| formula | space group | method | result |
|---|---|---|---|
| FeCoPt | Imm2 | EAM (force field) | volume of the conventional unit cell 72.64 Å³; number of formula units Z 2; volume per atom 12.11 Å³ |
| Ga2Al3B3N8 | Pm | PET-OMAD-S (machine-learned potential) | volume of the conventional unit cell 141.4 Å³; number of atoms in the cell 16; volume per atom 8.839 Å³ |
| Pb₂Sc₂O₅ | P4/mmm | HSE06 hybrid DFT | volume of the conventional unit cell (Z = 1) 133.1 Å³ |
| double perovskite MgBa₂TeO₆ | - | CHGNet 0.3.0 (machine-learned potential) | volume of the conventional unit cell 559.0 Å³; number of atoms in the cell 40 |
| KBa₈Cu₈P₈ | P-3m1 | r2SCAN+rVV10 | volume of the conventional unit cell 1231 Å³; number of atoms in the cell 50 |
| tetragonal LaOCl | P4/nmm | MACE-MPA-0 (machine-learned potential) | volume of the conventional unit cell 117.4 Å³; number of atoms in the cell 6 |
| Y₂FeZn | P4/mmm | r2SCAN meta-GGA | volume of the conventional unit cell (4 atoms) 87.92 Å³ |
| ZnTe | F-43m | LDA+SOC | volume of the conventional unit cell 217.1 Å³; number of formula units Z 4 |